| formula | symmetry | system | functional | remark | result |
|---|---|---|---|---|---|
| melt-quenched amorphous HfOxNy (O:N = 65:35) | - | - | r2SCAN+rVV10 | a learned potential made the glass | k_min(300 K) in the Cahill-Pohl model 0.91 W/(m K); Cahill-Pohl minimum thermal conductivity at high temperature 1.0 W/(m K); speed of sound (longitudinal) 4.78 km s⁻¹; transverse elastic wave velocity 2.51 km s⁻¹ |
| BaMgIrGa2 | P4/mmm | - | r2SCAN | - | density of electronic states at εF 0.46 per eV per atom |
| orthorhombic silver copper sulfide | Cmcm | (001) plane strained biaxially by -3% | PBEsol+D3 | doubtful: it relaxed to a cell whose proportions differ from the given one's by over 8% | strain energy per atom 18.52 meV atom⁻¹; average of the two in-plane principal stresses (tension taken as positive) -6.324 GPa |
| EuY3S6 | P21/m | - | r2SCAN | - | μ_Eu 6.42 μB |
| NiAu4Ag | P4/mmm | - | EAM (force field) | - | lowest q = 0 optical phonon frequency ν_opt (minus sign if imaginary) 44.40 cm^-1 |
| KNaAmTaO5 | P4/nmm | - | r2SCAN | - | basal-plane hole effective mass 12 m0 |
| Nb5Mo4Pt | P4/mmm | - | r2SCAN | - | calculated fundamental gap including spin–orbit effects 0.00 eV |
| (001)-oriented β-barium metaphosphate surface | - | top layer O, then O and P, from the bulk band edges | HSE06 | - | surface electron affinity 1.1 eV |
| cubic Ba2LaFeO6 | Fm-3m | - | r2SCAN+SOC | - | magnetocrystalline anisotropy constant -0.037 MJ/m³; magnetic anisotropy energy (MAE) -0.034 meV per magnetic atom |
| orthorhombic LaTi3 | Cmmm | - | PBEsol+DMFT | - | largest lasting magnetic moment of any d shell in the paramagnetic regime 0.276 μB; largest unscreened (instantaneous) d-shell local moment 1.685 μB; quasiparticle mass renormalisation 1.254 |
| tetragonal Ag2ZnSnTe4 | I-4 | - | r2SCAN+rVV10 | - | mean atomic volume 32 Å^3/atom |
| monoclinic K2SiSe3 | C2/m | - | r2SCAN+rVV10 | - | m*h,b 1.4 m0; hole mass 8° off the ab-plane normal 1.6 m0; mh* (8° from a) 3.6 m0 |
| monoclinic TiSnO4 | Cm | - | r2SCAN | - | B/G ratio 2.00; vl 7.65 km s⁻¹; shear wave velocity 4.19 km s⁻¹; Debye-averaged speed of sound 4.68 km s⁻¹; θD 620 K; κL,min 1.8 W/(m K) |
| tetragonal Na5Gd4Si4O16F | I-4 | - | r2SCAN and HSE06 | - | low-frequency dielectric constant 12 |
| tetragonal Ba5PtSe4 | I4/mmm | electrons | HSE06+SOC | - | Seebeck coefficient at 300 K and a carrier concentration of 1e+18 cm⁻³ -464 μV K⁻¹; Seebeck coefficient at 300 K and a carrier concentration of 1e+19 cm⁻³ -266 μV K⁻¹; Seebeck coefficient at 300 K and a carrier concentration of 1e+20 cm⁻³ -80 μV K⁻¹ |
| melt-quenched amorphous Zn0.65Ge0.23Ga0.12O1.29 | - | - | r2SCAN with HSE06's shift | a learned potential made the glass | refractive index at 633 nm 1.924 |